First-principles data

At the DFT (r2SCAN) level, La2Rh4SnAs3 (No. 115) shows a 5d-projected electron count per La site in the occupied bands of 2.1, an occupied La 5d band center relative to the Fermi level of -2.67 eV, a 4f-projected electron count per La site in the occupied bands of 0.2, an occupied La 4f band center relative to the Fermi level of -1.97 eV, a 4d-projected electron count per Rh site in the occupied bands of 8.3 and an occupied Rh 4d band center relative to the Fermi level of -2.77 eV.

At the hybrid DFT (HSE06) level, Cd3Hg3S2Se4 (No. 164) shows an atomic volume of 22.4 A^3/atom.